DFT results

Task: estimate the r2SCAN+rVV10 with HSE06 band edges result for cubic InSb(111)A on top of trigonal CaMg2Bi2(0001).
Answer: band offset VBM(film) − VBM(substrate) -0.720 eV and band offset CBM(film) − CBM(substrate) -1.20 eV

Task: estimate the r2SCAN+rVV10 with HSE06 band edges result for tetragonal AgInSe2(101) on top of trigonal SiO2(10-10).
Answer: band offset VBM(film) − VBM(substrate) 3.39 eV and band offset CBM(film) − CBM(substrate) -3.59 eV

Q: What does HSE06 give for tetragonal InGaAs2(100) [zincblende (110)] on top of tetragonal CdGeAs2(110) (remark: not checked against measurements)?
A: The band offset VBM(film) − VBM(substrate) is 0.02 eV and the band offset CBM(film) − CBM(substrate) is 0.16 eV.

Q: What does r2SCAN+rVV10 with HSE06 band edges give for orthorhombic BaCO3(100) on top of hexagonal MoTe2(0001), coincidence cell 2?
A: The band offset VBM(film) − VBM(substrate) is -1.73 eV and the band offset CBM(film) − CBM(substrate) is 3.33 eV.

Task: estimate the r2SCAN+rVV10 with HSE06 band edges result for cubic Ge(110) on top of orthorhombic Sb2S3(100).
Answer: band offset VBM(film) − VBM(substrate) 1.62 eV and band offset CBM(film) − CBM(substrate) 0.51 eV

Task: estimate the r2SCAN+rVV10 with HSE06 band edges result for I-42d CuInSe2(103) on I-42d CuGaSe2(103), fit 3 (remark: not checked against measurements).
Answer: band offset VBM(film) − VBM(substrate) 0.02 eV and band offset CBM(film) − CBM(substrate) -0.60 eV

Task: estimate the r2SCAN+rVV10 with HSE06 band edges result for tetragonal AlInAs2(112) [zincblende (110)] on top of zinc-blende BeTe(110) (remark: not checked against measurements).
Answer: band offset VBM(film) − VBM(substrate) 0.20 eV and band offset CBM(film) − CBM(substrate) -0.79 eV

Task: estimate the r2SCAN+rVV10 with HSE06 band edges result for monoclinic HgCdO2(100) on top of cubic Si(111).
Answer: band offset VBM(film) − VBM(substrate) -0.829 eV and band offset CBM(film) − CBM(substrate) -0.0945 eV

Q: What does r2SCAN+rVV10 with HSE06 band edges give for tetragonal KAlF4(102) on top of tetragonal AgAlS2(110)?
A: The band offset VBM(film) − VBM(substrate) is -4.56 eV and the band offset CBM(film) − CBM(substrate) is 1.95 eV.

Q: What does r2SCAN+rVV10 with HSE06 band edges give for trigonal Ag2BaS2(0001) on top of cubic SrTiO3(110)?
A: The band offset VBM(film) − VBM(substrate) is 1.71 eV and the band offset CBM(film) − CBM(substrate) is 0.36 eV.

Q: What does r2SCAN+rVV10 with HSE06 band edges give for Fdd2 Au2O3(110) on P4/nmm LaCuOS(001)?
A: The band offset VBM(film) − VBM(substrate) is -0.56 eV and the band offset CBM(film) − CBM(substrate) is -0.91 eV.

Task: estimate the r2SCAN+rVV10 with HSE06 band edges result for trigonal HfS2(0001) on top of monoclinic AlNbO4(001).
Answer: band offset VBM(film) − VBM(substrate) 1.40 eV and band offset CBM(film) − CBM(substrate) -1.86 eV

Q: What does r2SCAN+rVV10 with HSE06 band edges give for orthorhombic BaCO3(001) on top of trigonal HfS2(0001)?
A: The band offset VBM(film) − VBM(substrate) is 0.414 eV and the band offset CBM(film) − CBM(substrate) is 4.83 eV.

Q: What does r2SCAN+rVV10 with HSE06 band edges give for rock-salt KI(100) on top of cubic KHgF3(100)?
A: The band offset VBM(film) − VBM(substrate) is 0.865 eV and the band offset CBM(film) − CBM(substrate) is 3.41 eV.

Task: estimate the r2SCAN+rVV10 with HSE06 band edges result for β-TeO3(12-32) on top of triclinic Fe3Al2Si3(001).
Answer: band offset VBM(film) − VBM(substrate) -3.34 eV and band offset CBM(film) − CBM(substrate) -1.20 eV

Task: estimate the r2SCAN+rVV10 with HSE06 band edges result for F-43m LiAlGe(110) on P42/mnm MgF2(110).
Answer: band offset VBM(film) − VBM(substrate) 7.34 eV and band offset CBM(film) − CBM(substrate) -1.97 eV